Simulation summary

| Formula | Space group | Theory | Result |
|---|---|---|---|
| Hf6PtBi2 | P-62m | DFT-r2SCAN | interband ε2 (0.5 eV) 31; interband ε2 (0.75 eV) 32; interband ε2 (1 eV) 27; interband ε2 (1.25 eV) 30; interband ε2 (1.5 eV) 29; interband ε2 (2 eV) 22 |
| C7H4Br2O | P21 | rVV10 | formation energy -0.2 eV/atom |
| Y5ScIn6 | Immm | DFT-r2SCAN | formation energy -0.6 eV/atom |
| EuOsO4 | P-1 | DFT-r2SCAN | nearest neighbours (Os–O) 1.88 Å; nearest neighbours (Eu–O) 2.24 Å |